DFT results

| Crystal | Space group | Theory | Harmonic heat capacity at 298 K by r2SCAN [J/(mol K)] |
|---|---|---|---|
| ZrNb7 | Im-3m | r²SCAN, harmonic, at constant volume | 192.8 |